Simulation summary

crystal & symmetry & method & volume [Å³ per atom] \\
\hline
Ti2MoCu & Fm-3m & EAM (force field) & 15.9 \\